First-principles data

We ran HSE on a Ge substitutional on Nb in glassy O-Nb (28.6 at.% Nb, balance O) (mean over sites) (remark: this method missed its lab check; a learned potential made the glass) and found that its vertical CTL (0 → -1) vs. VBM is 2.96 eV, its unrelaxed charge transition level, energy below E$_{CBM}$, 0 → -1 in the 0 geometry is 1.35 eV, its vertical CTL (-3 → -2) vs. VBM is 1.36 eV and its unrelaxed charge transition level, energy below E$_{CBM}$, -3 → -2 in the -3 geometry is 2.97 eV.
We ran HSE on Cu in an interstitial position in glassy O-Zr-Al (18.2 at.% Zr and 18.2 at.% Al, balance O) (mean over sites) (remark: this method missed its lab check; a learned potential made the glass; often inside a band) and found that its vertical CTL (+2 → +3) vs. VBM is -0.68 eV and its unrelaxed charge transition level, energy below E$_{CBM}$, +2 → +3 in the +2 geometry is 5.84 eV.
We ran HSE on interstitial Cl in amorphous ZrSiO4 (mean over sites) (remark: this method missed its lab check; a learned potential made the glass; only 3 of 6 sites gave a value) and found that its vertical CTL (+1 → 0) vs. VBM is 5.53 eV, its unrelaxed charge transition level, energy below E$_{CBM}$, +1 → 0 in the +1 geometry is 0.12 eV, its vertical CTL (-1 → 0) vs. VBM is 0.16 eV and its unrelaxed charge transition level, energy below E$_{CBM}$, -1 → 0 in the -1 geometry is 5.48 eV.
We ran HSE on Al in an interstitial position in glassy O-La-Si (18.2 at.% La and 18.2 at.% Si, balance O) (mean over sites) (remark: this method missed its lab check; a learned potential made the glass) and found that its vertical CTL (+2 → +3) vs. VBM is 1.96 eV, its unrelaxed charge transition level, energy below E$_{CBM}$, +2 → +3 in the +2 geometry is 3.93 eV, its vertical CTL (+1 → +2) vs. VBM is 0.80 eV and its unrelaxed charge transition level, energy below E$_{CBM}$, +1 → +2 in the +1 geometry is 5.03 eV.
We ran HSE on Se on In's site in amorphous In2O3 (mean over sites) (remark: this method missed its lab check; a learned potential made the glass; only 2 of 6 sites gave a value) and found that its vertical CTL (+1 → +2) vs. VBM is -0.40 eV and its unrelaxed charge transition level, energy below E$_{CBM}$, +1 → +2 in the +1 geometry is 2.55 eV.
We ran HSE on a Mo substitutional on Y in glassy O-Y (40 at.% Y, balance O) (mean over sites) (remark: this method missed its lab check; a learned potential made the glass) and found that its vertical CTL (+3 → +2) vs. VBM is 3.25 eV, its unrelaxed charge transition level, energy below E$_{CBM}$, +3 → +2 in the +3 geometry is 1.95 eV, its vertical CTL (+2 → +3) vs. VBM is 0.87 eV, its unrelaxed charge transition level, energy below E$_{CBM}$, +2 → +3 in the +2 geometry is 4.33 eV, its vertical CTL (+2 → +1) vs. VBM is 3.97 eV and its unrelaxed charge transition level, energy below E$_{CBM}$, +2 → +1 in the +2 geometry is 1.22 eV.
When a Bi substitutional on La in glassy O-La-Al (20 at.% La and 20 at.% Al, balance O) (mean over sites) is calculated with HSE (remark: this method missed its lab check; a learned potential made the glass; only 3 of 6 sites gave a value; often inside a band), the vertical CTL (0 → -1) vs. VBM is 5.58 eV and the unrelaxed charge transition level, energy below E$_{CBM}$, 0 → -1 in the 0 geometry is -0.33 eV.
When a Sr substitutional on In in glassy O-In-Ga-Zn (14.3 at.% In, 14.3 at.% Ga and 14.3 at.% Zn, balance O) (mean over sites) is calculated with HSE (remark: this method missed its lab check; a learned potential made the glass), the vertical CTL (0 → -1) vs. VBM is 2.35 eV and the unrelaxed charge transition level, energy below E$_{CBM}$, 0 → -1 in the 0 geometry is 0.38 eV.
When a Gd substitutional on Hf in glassy O-Hf-Si (16.7 at.% Hf and 16.7 at.% Si, balance O) (mean over sites) is calculated with HSE (remark: this method missed its lab check; a learned potential made the glass; only 3 of 6 sites gave a value), the vertical CTL (-1 → 0) vs. VBM is 0.08 eV and the unrelaxed charge transition level, energy below E$_{CBM}$, -1 → 0 in the -1 geometry is 5.87 eV.
When Ag on Zr's site in amorphous ZrO2 (mean over sites) is calculated with HSE (remark: this method missed its lab check; a learned potential made the glass), the vertical CTL (-2 → -3) vs. VBM is 3.68 eV, the unrelaxed charge transition level, energy below E$_{CBM}$, -2 → -3 in the -2 geometry is 1.53 eV, the vertical CTL (-3 → -2) vs. VBM is 1.07 eV and the unrelaxed charge transition level, energy below E$_{CBM}$, -3 → -2 in the -3 geometry is 4.14 eV.
We ran HSE on interstitial F in amorphous SiO2 (mean over sites) (remark: this method missed its lab check; a learned potential made the glass; HSE06 spreads holes too much in silica) and found that its vertical CTL (-1 → 0) vs. VBM is 0.91 eV and its unrelaxed charge transition level, energy below E$_{CBM}$, -1 → 0 in the -1 geometry is 6.59 eV.
We ran HSE on interstitial Cu in amorphous AlN (mean over sites) (remark: this method missed its lab check in oxides; a learned potential made the glass; only 3 of 6 sites gave a value) and found that its vertical CTL (0 → -1) vs. VBM is 3.65 eV and its unrelaxed charge transition level, energy below E$_{CBM}$, 0 → -1 in the 0 geometry is -0.09 eV.